First-principles data

1. AgAuSc (I4mm): rev-vdW-DF2 volume of the unit cell 110.2 Å³, number of formula units Z 2
2. C2CdN2S2 (P21/c): r²SCAN+D3(BJ) volume of the unit cell (14 atoms) 254.5 Å³, volume per atom 18.18 Å³
3. Co2Al9 (P21/c): r²SCAN volume of the unit cell 323.2 Å³, number of atoms in the cell 22, volume per atom 14.69 Å³
4. WZn2CaAs4 (I-42m): vdW-DF2 volume of the unit cell (Z = 2) 454.6 Å³